First-principles data

Calculations on Mg4CN4 [Pnma, orthorhombic] with r²SCAN yield a total magnetic moment of 0.00 μB per formula unit.
With r²SCAN, we obtain for Ru2NaRb2CsO8 [P-3m1, trigonal] a total magnetic moment of 0.00 μB per formula unit.
With rVV10, we obtain for Pt2V2S6TeSe [Cm, monoclinic] (remark: another spin order may be lower) a net magnetic moment of 1.92 μB per formula unit.
With HSE, we obtain for α-MnF4 a magnetic moment of 0.00 μB/formula unit.
With GGA-PBEsol, we obtain for Ba2SrFeO6 [Fm-3m] a net moment per formula unit of 4.0 μB.
With r2SCAN+rVV10, we obtain for C5H11GdO8 [P2_1/m, monoclinic] a net moment per formula unit of 7.0 μB.
Calculations on intermetallic SrHgSn [P6_3mc, hexagonal] with r2SCAN+rVV10 yield a magnetic moment of 0.00 μB/formula unit.
Calculations on the yttrium cobalt antimonide Y6CoSb2 [P-62m, hexagonal] with r2SCAN+rVV10 yield a net magnetic moment of 3.52 μB/formula unit.
Calculations on the scandium palladium germanide Sc3Pd4Ge4 [Immm, orthorhombic] with r²SCAN yield a total spin moment of 0.00 μB per formula unit.
Calculations on the potassium plutonium oxide K5PuO5 [C2/c, monoclinic] with r2SCAN+U yield a net magnetic moment of 3.00 μB/formula unit.
Calculations on the cesium gold telluride CsAuTe [Pmma, orthorhombic] with r2SCAN+rVV10 yield a total spin moment of 0.00 μB/formula unit.
With PBE+U, we obtain for V3RbO6F [R-3, rhombohedral] (remark: another spin order may be lower) a net moment of 3.00 μB/formula unit.